Calculated properties

1. (021)-oriented orthorhombic Ca2PN3 surface (Cmce), terminated by Ca over N, Ca (out of CaN), N (out of CaN), P, N and Ca: r2SCAN outward displacement of the outermost Ca atoms relative to the slab centre -0.12 Å
2. (100)-oriented monoclinic AgBi3O6 surface (P2/m), terminated by a half-occupied layer of O over Bi: r2SCAN outward displacement of the outermost O atoms relative to the slab centre -0.14 Å
3. (110)-oriented cubic BaSrAuAs surface (F-43m), terminated by BaSrAuAs over BaSrAuAs: r²SCAN+rVV10 outward displacement of the outermost Ba atoms relative to the slab centre 0.13 Å, outward displacement of the outermost Sr atoms relative to the slab centre -0.15 Å, outward displacement of the outermost Au atoms relative to the slab centre -0.08 Å, outward displacement of the outermost As atoms relative to the slab centre -0.10 Å
4. (10-10)-oriented hexagonal Pr3NbO4Cl6 surface (P63/m), terminated by Cl over Cl: r2SCAN outward displacement of the outermost Cl atoms relative to the slab centre -0.07 Å
5. La4N2Se3 (C2/c), (110) surface, ending in LaN over Se: r²SCAN+rVV10 outward displacement of the outermost La atoms relative to the slab centre 0.04 Å, outward displacement of the outermost N atoms relative to the slab centre -0.37 Å
6. (010)-oriented orthorhombic Cs2Au2SnS4 surface (Fddd), terminated by 2 S over Cs2Au2Sn: r²SCAN+rVV10 outward displacement of the outermost S atoms relative to the slab centre -0.09 Å
7. (101)-oriented tetragonal Mg3Au2Sn surface (P4/mmm), terminated by Au over Mg: r2SCAN outward displacement of the outermost Au atoms relative to the slab centre -0.15 Å
8. (001)-oriented monoclinic BaMn2Si2O7 surface (C2/c), terminated by MnO over O: r²SCAN+U outward displacement of the outermost O atoms relative to the slab centre 0.05 Å, outward displacement of the outermost Mn atoms relative to the slab centre -0.22 Å
9. (100)-oriented monoclinic SrPd2Bi2 surface (P21/m), terminated by Bi over SrPdBi: r²SCAN+rVV10 outward displacement of the outermost Bi atoms relative to the slab centre 0.05 Å
10. (110)-oriented orthorhombic CaAg surface (Cmcm), terminated by Ag over Ca: r2SCAN outward displacement of the outermost Ag atoms relative to the slab centre -0.23 Å
11. Tl2MnF5·H2O (Cmcm), (100) surface, ending in Tl over F: r²SCAN+U+rVV10 outward displacement of the outermost Tl atoms relative to the slab centre -0.10 Å
12. (103)-oriented tetragonal Mg4Ag3 surface (I4/mmm), terminated by Ag over Mg, Mg, Ag and Mg: r2SCAN outward displacement of the outermost Ag atoms relative to the slab centre -0.22 Å